Calculated properties

When Co3 Fe1 [Cmmm] is calculated with MEAM (force field), the cell volume V is 90.34 Å³ and the number of formula units Z is 2. We ran r2SCAN meta-GGA on NiLi7 [Fm-3m] and found that its volume of the conventional unit cell (Z = 4) is 521.1 Å³ and its volume per atom is 16.29 Å³. We ran HSE06 hybrid DFT on Ge1 Mg7 Mo16 O56 [P1] and found that its cell volume is 1322 Å³ and its number of atoms in the cell is 80. We ran r2SCAN meta-GGA on Ca4OS3 [Pmn21] and found that its volume of the unit cell (Z = 2) is 402.6 Å³. When wurtzite indium nitride [P6_3mc] is calculated with GFN1-xTB (tight binding), the conventional cell volume is 69.65 Å³ and the number of atoms in the cell is 4. We ran HSE06+D3 on Sn1 Sr2 [Pnma] and found that its volume of the conventional unit cell is 425.3 Å³, its number of atoms in the cell is 12 and its volume per atom is 35.44 Å³. When Au2 P6 Si3 Sn2 [I-42m] is calculated with r²SCAN+rVV10, the unit-cell volume is 1052 Å³ and the number of atoms in the cell is 52. We ran r2SCAN meta-GGA on Al1 F6 Mg1 Rb1 [Imma] and found that its unit-cell volume is 494.6 Å³ and its number of formula units Z is 4. We ran r²SCAN+rVV10 on O12 Pb3 Ti1 Zr2 [P2/c] and found that its cell volume V is 446.8 Å³, its number of formula units Z is 2 and its volume per atom is 12.41 Å³. We ran PET-OMat-S (machine-learned potential) on Zr6NiGe2 [P-62m] and found that its unit-cell volume is 177.7 Å³, its number of atoms in the cell is 9 and its volume per atom is 19.74 Å³. We ran r2SCAN meta-GGA on CaTiSb(PO4)3 [R3c] and found that its unit-cell volume (hexagonal axes, Z = 6) is 1471 Å³. We ran rVV10 on Ga3 Ge2 Nd3 O10 S3 [P-62c] and found that its unit-cell volume is 666.1 Å³, its number of formula units Z is 2 and its volume per atom is 15.86 Å³. When N2 S1 Te2 Y4 [C2/m] is calculated with HSE06 hybrid DFT, the unit cell volume (18 atoms) is 433.7 Å³. We ran MACE-MPA-0 (machine-learned potential) on C1 Ge5 Si4 Sn1 Ta1 [R3] and found that its unit cell volume (hexagonal axes, Z = 3) is 687.5 Å³ and its volume per atom is 19.10 Å³. We ran r2SCAN meta-GGA on Sn2Pb2SeTe3 [Cmmm] and found that its volume of the unit cell is 517.8 Å³ and its number of formula units Z is 2. We ran r2SCAN meta-GGA on Hf1 O6 Ru1 Sr2 [P4/mmm] and found that its unit cell volume (10 atoms) is 129.7 Å³. When AlSbO4 [Cmmm] is calculated with r2SCAN meta-GGA, the conventional cell volume is 122.4 Å³ and the number of atoms in the cell is 12. We ran r2SCAN meta-GGA on Al8 Fe4 Y1 [I4/mmm] and found that its unit cell volume (26 atoms) is 379.9 Å³. We ran DFT (PBEsol) on Al1 Ga1 In2 Se6 [P-6m2] and found that its cell volume V is 243.4 Å³ and its number of atoms in the cell is 10. We ran r2SCAN meta-GGA on Pd1 V1 [P4/mmm] and found that its unit cell volume (Z = 1) is 27.84 Å³. We ran DFT-LDA on As4GeS8 [F-43m] and found that its conventional cell volume is 1113 Å³ and its number of formula units Z is 4. We ran rigid-ion Morse (force field) on zinc germanate (Zn2GeO4) [Pbam] and found that its cell volume V is 135.6 Å³ and its number of formula units Z is 2. When In1 S1 Sc2 [R-3m] is calculated with r2SCAN meta-GGA, the cell volume V (hexagonal axes) is 250.6 Å³, the number of formula units Z is 3 and the volume per atom is 20.88 Å³. When B2 RuAl [Pm-3m] is calculated with DFT (PBE), the unit cell volume (2 atoms) is 27.10 Å³.